When HfFeHg4 (F-43m) is calculated with mBEEF (remark: another spin order may be lower), the total magnetic moment is 1.93 μB per formula unit.